First-principles data

When C10H10O2 (P-1) is calculated with r2SCAN+rVV10, the distance between the nearest hydrogen and oxygen atoms is 0.98 Å, the distance between the nearest carbon and hydrogen atoms is 1.08 Å, the distance between the nearest carbon and oxygen atoms is 1.24 Å and the first-neighbor distance r(C–C) is 1.35 Å.